monoclinic Ga2As2Se3Te3 (space group P2/m) (-1% uniaxial strain along [010]) was studied in GGA-PBEsol, where its density of states within about 0.2 eV of the Fermi level equals 0.328 states/eV per atom.

Within HSE, cubic Y2Pt2O7 (space group Fd-3m) is found to have a volume of 12 Å³/atom.

Within r²SCAN, orthorhombic RhAsO4 (space group Cmmm) is found to have an electrons per atom (filled shells, Rh 4d) of 7.2, a band centre from the Fermi level (filled shells, Rh 4d) of -2.99 eV, an electrons per atom (filled shells, As 4s) of 0.8, a band centre from the Fermi level (filled shells, As 4s) of -11.75 eV, an electrons per atom (filled shells, As 4p) of 1.2 and a band centre from the Fermi level (filled shells, As 4p) of -7.87 eV.

Within r2SCAN+U, Magnéli phase V7O13 is found to have a bulk modulus of 208 GPa.

Within r²SCAN, monoclinic Zr4Zn2O (space group C2/m) is found to have a formation energy of -1.0 eV/atom.

Within HSE12s, rhombohedral SnZrCl6 (space group R-3) is found to have a calculated smallest direct gap of 3.286 eV.

Within GW (G₀W₀@r2SCAN), tetragonal zinc titanium nitride (ZnTiN2) (space group I-42d) is found to have a calculated band gap of 2.9 eV.

Within r2SCAN+rVV10, a hexagonal LaZn5(10-10)/hexagonal CaAgAs(10-10) junction is found to have a shortest distance across of 2.47 Å.

AlB2N3 (space group Imm2) (+2% biaxial strain in the (010) plane, other dimensions held) was studied in GGA-PBEsol, where its energy relative to the unstrained cell equals 12.53 meV/atom and its mean in-plane stress, positive in tension equals 13.46 GPa.

Within PET-OMAD-S (machine-learned potential), orthorhombic CsSnH (space group Ama2) is found to have a shear modulus (Hill average) of 6.32 GPa, a Young's modulus (Hill average) of 15.88 GPa, a Poisson's ratio (Hill average) of 0.256, a longitudinal speed of sound in a polycrystal of 2.111 km/s, a transverse speed of sound in a polycrystal of 1.208 km/s and an elastic Debye temperature of 125.5 K.

orthorhombic Ca2CuSi (space group Amm2) was studied in GGA-PBEsol, where its lowest optical phonon at the zone centre (negative if imaginary) equals 95.74 cm⁻¹, its electron-phonon coupling constant λ equals 0.236 and its electrons' mean free path at 300 K equals 8.719 nm.

Within r2SCAN and r2SCAN+rVV10, monoclinic BaB2Se4 (space group Cc) is found to have a highest polar longitudinal frequency of 792 cm-1.

tetragonal BaMn2BiAs (space group I4mm) was studied in M06-SX (remark: not the ground state), where its magnetic moment equals 1.8 μB/atom.

Within r²SCAN, monoclinic Mg3Zn4Ga2 (space group C2/m) is found to have a resistivity times mean free path along worst axis of 15.6 ×10⁻¹⁶ Ω m².

Within r²SCAN, BaPd2Ga3 (space group P6/mmm) is found to have a density of 7.82 g/cm³, an energy above competing phases of 101 meV/atom, a cohesive energy of 3.71 eV/atom and a states at Fermi level of 0.56 per eV per atom.

triclinic Ag2Te4O11 (space group P-1) was studied in r2SCAN+SOC (remark: The holes are so heavy that they may hop rather than move in bands, which the calculation assumes), where its undoped Seebeck coefficient (900 K) equals -917 μV/K.

Within r²SCAN, BaMnCoAs2 (space group I-4m2) is found to have a volume of 22 Å³/atom.

Within LDA+SOC, trigonal Re2S2SeTe (space group P3m1) is found to have a density of states within about 0.2 eV of the Fermi level of 0.664 states/eV per atom.

germanium-arsenic-selenium-sulfur glass (48 at.% Ge, 20 at.% As, 12 at.% Se and 20 at.% S) was studied in r2SCAN with HSE06's shift (remark: a learned potential made the glass), where its refractive index at 1550 nm equals 3.861.

orthorhombic Zn2(TeO3)F2 (space group Pnma) (at 300 K) was studied in r²SCAN, where its lattice thermal conductivity equals 2.6 W/(m K), its isotopically pure lattice thermal conductivity equals 2.6 W/(m K), its lattice thermal conductivity in 100 nm grains equals 2.1 W/(m K), its lattice thermal diffusivity equals 0.94 mm²/s, its isochoric heat capacity equals 2.75 MJ/(m³ K) and its heat capacity weighted anharmonic linewidth percent of frequency equals 3.6.

monoclinic NaGaAs (space group C2/m) (+3.38% shear strain between [001] and [010]) was studied in M06-SX, where its calculated band gap equals 0.8 eV.

a hexagonal WS2(0001)/monoclinic As2S3(010) junction was studied in r2SCAN+rVV10, where its work of separation equals 0.285 J/m², its shortest distance across equals 3.15 Å and its interface dipole equals -0.00967 eV.

orthorhombic WPdPt (space group Imm2) was studied in r²SCAN, where its bulk modulus equals 289 GPa.

orthorhombic TiVO4 (space group Pmc2_1) was studied in r²SCAN, where its magnetic moment equals 0.2 μB/atom.